Calculations on TaV3O10 (space group P1) with PBEsol+U (remark: doubtful: it includes the strain energy of another functional's geometry) yield an energy of mixing from Ta2O5 and V2O5 in the C2/c structure of 7.305 meV/atom.